At the r²SCAN level, SrCa4S5 [C2/m] (at 600 K) shows a lattice thermal conductivity (a) of 4.0 W/(m K), a lattice thermal conductivity (b) of 5.3 W/(m K) and a lattice thermal conductivity (c) of 3.9 W/(m K). According to r²SCAN, Cu6TaVS8 [P-4m2] (at 300 K) has a lattice thermal conductivity of 5.5 W/(m K), an isotopically pure lattice thermal conductivity of 5.5 W/(m K), a lattice thermal conductivity in 100 nm grains of 2.5 W/(m K), a lattice thermal diffusivity of 3.0 mm²/s, an isochoric heat capacity of 1.84 MJ/(m³ K) and a heat capacity weighted anharmonic linewidth percent of frequency of 2.2. According to r²SCAN, Y3CuGeSe7 [P63] (at 300 K) has a lattice thermal conductivity of 1.3 W/(m K), an isotopically pure lattice thermal conductivity of 1.4 W/(m K), a lattice thermal conductivity in 100 nm grains of 1.0 W/(m K), a lattice thermal diffusivity of 0.79 mm²/s, an isochoric heat capacity of 1.68 MJ/(m³ K) and a heat capacity weighted anharmonic linewidth percent of frequency of 2.4. At the r2SCAN+rVV10 level, Ba2Sr2P2O [I4/mmm] (at 300 K) shows a lattice thermal conductivity of 2.0 W/(m K), an isotopically pure lattice thermal conductivity of 2.0 W/(m K), a lattice thermal conductivity in 100 nm grains of 1.4 W/(m K), a lattice thermal diffusivity of 1.4 mm²/s, an isochoric heat capacity of 1.39 MJ/(m³ K) and a heat capacity weighted anharmonic linewidth percent of frequency of 5.5. According to r²SCAN, potassium metaarsenite [Pbcm] (at 300 K) has a lattice thermal conductivity of 2.5 W/(m K), an isotopically pure lattice thermal conductivity of 2.5 W/(m K), a lattice thermal conductivity in 100 nm grains of 2.1 W/(m K), a lattice thermal diffusivity of 1.3 mm²/s, an isochoric heat capacity of 1.89 MJ/(m³ K) and a heat capacity weighted anharmonic linewidth percent of frequency of 4.7. According to r2SCAN+rVV10, BaZnOTe [P63mc] (at 300 K) has a lattice thermal conductivity of 4.9 W/(m K), an isotopically pure lattice thermal conductivity of 4.9 W/(m K), a lattice thermal conductivity in 100 nm grains of 3.2 W/(m K), a lattice thermal diffusivity of 3.3 mm²/s, an isochoric heat capacity of 1.50 MJ/(m³ K) and a heat capacity weighted anharmonic linewidth percent of frequency of 1.7. According to r2SCAN+rVV10, RbLaSe4 [P4/nbm] (at 300 K) has a lattice thermal conductivity of 1.4 W/(m K), an isotopically pure lattice thermal conductivity of 1.4 W/(m K), a lattice thermal conductivity in 100 nm grains of 1.1 W/(m K), a lattice thermal diffusivity of 1.0 mm²/s, an isochoric heat capacity of 1.34 MJ/(m³ K) and a heat capacity weighted anharmonic linewidth percent of frequency of 2.6. According to r2SCAN+U, trirutile cobalt(II) antimonate (at 300 K) has a lattice thermal conductivity of 27 W/(m K), an isotopically pure lattice thermal conductivity of 28 W/(m K), a lattice thermal conductivity in 100 nm grains of 14 W/(m K), a lattice thermal diffusivity of 10 mm²/s, an isochoric heat capacity of 2.68 MJ/(m³ K) and a heat capacity weighted anharmonic linewidth percent of frequency of 0.84. At the r²SCAN level, AgCuAl2O4 [P-6m2] (at 300 K) shows a lattice thermal conductivity (a) of 45 W/(m K), a lattice thermal conductivity (b) of 45 W/(m K) and a lattice thermal conductivity (c) of 32 W/(m K). At the r2SCAN+rVV10 level, SrIn2Se2S2 [Cccm] (at 600 K) shows a lattice thermal conductivity (a) of 1.6 W/(m K), a lattice thermal conductivity (b) of 0.89 W/(m K) and a lattice thermal conductivity (c) of 0.89 W/(m K). According to r2SCAN+rVV10, VMo3Se8 [P-6m2] (at 600 K) has a lattice thermal conductivity (a) of 21 W/(m K), a lattice thermal conductivity (b) of 21 W/(m K) and a lattice thermal conductivity (c) of 0.67 W/(m K). At the r²SCAN level, GeSi2As4 [I-42m] (at 300 K) shows a lattice thermal conductivity (a) of 16 W/(m K), a lattice thermal conductivity (b) of 16 W/(m K) and a lattice thermal conductivity (c) of 14 W/(m K). According to r2SCAN+U, Mn5CrO8 [C2/m] (at 300 K) has a lattice thermal conductivity (a) of 12 W/(m K), a lattice thermal conductivity (b) of 13 W/(m K) and a lattice thermal conductivity (c) of 14 W/(m K). According to r²SCAN, TiRh3 [Pm-3m] (at 600 K) (remark: metallic, and in good metals electrons carry most of the heat; by r2SCAN, their part is 61 W/(m K) at 300 K; the lattice part leaves out scattering by electrons, so may be too high) has a lattice thermal conductivity of 8.1 W/(m K), an isotopically pure lattice thermal conductivity of 8.1 W/(m K), a lattice thermal conductivity in 100 nm grains of 6.7 W/(m K), a lattice thermal diffusivity of 2.8 mm²/s, an isochoric heat capacity of 2.93 MJ/(m³ K) and a heat capacity weighted anharmonic linewidth percent of frequency of 1.3. According to r²SCAN, lithium aluminum hexafluoride [Pna21] (at 300 K) has a lattice thermal conductivity of 2.5 W/(m K), an isotopically pure lattice thermal conductivity of 2.5 W/(m K), a lattice thermal conductivity in 100 nm grains of 2.3 W/(m K), a lattice thermal diffusivity of 0.73 mm²/s, an isochoric heat capacity of 3.45 MJ/(m³ K) and a heat capacity weighted anharmonic linewidth percent of frequency of 5.3. According to r²SCAN, calcium monoaluminate [P21/c] (at 300 K) has a lattice thermal conductivity (a) of 2.6 W/(m K), a lattice thermal conductivity (b) of 2.6 W/(m K) and a lattice thermal conductivity (c) of 2.7 W/(m K). At the r²SCAN level, arsenopyrite-type FeAsSe (at 300 K) shows a lattice thermal conductivity (a) of 25 W/(m K), a lattice thermal conductivity (b) of 25 W/(m K) and a lattice thermal conductivity (c) of 26 W/(m K). According to r2SCAN+rVV10, In2AlSb3 [I-4m2] (at 300 K) has a lattice thermal conductivity of 12 W/(m K), an isotopically pure lattice thermal conductivity of 12 W/(m K), a lattice thermal conductivity in 100 nm grains of 4.4 W/(m K), a lattice thermal diffusivity of 9.6 mm²/s, an isochoric heat capacity of 1.20 MJ/(m³ K) and a heat capacity weighted anharmonic linewidth percent of frequency of 0.77. At the r2SCAN+rVV10 level, dibismuth triselenide [P-3m1] (at 300 K) shows a lattice thermal conductivity of 2.2 W/(m K), an isotopically pure lattice thermal conductivity of 2.2 W/(m K), a lattice thermal conductivity in 100 nm grains of 1.5 W/(m K), a lattice thermal diffusivity of 1.6 mm²/s, an isochoric heat capacity of 1.37 MJ/(m³ K) and a heat capacity weighted anharmonic linewidth percent of frequency of 3.7. Experimentally, Bi2Se3 (R-3m) has a thermal conductivity of 2.4 W/(m K) (298 K). According to r²SCAN, MAB phase manganese aluminium boride (at 600 K) (remark: metallic, and in good metals electrons carry most of the heat; the lattice part leaves out scattering by electrons, so may be too high) has a lattice thermal conductivity (a) of 19 W/(m K), a lattice thermal conductivity (b) of 14 W/(m K) and a lattice thermal conductivity (c) of 13 W/(m K). According to r²SCAN, V2O3(SeO4)2 [C2/c] (at 300 K) has a lattice thermal conductivity of 2.7 W/(m K), an isotopically pure lattice thermal conductivity of 2.7 W/(m K), a lattice thermal conductivity in 100 nm grains of 2.1 W/(m K), a lattice thermal diffusivity of 1.2 mm²/s, an isochoric heat capacity of 2.25 MJ/(m³ K) and a heat capacity weighted anharmonic linewidth percent of frequency of 2.3.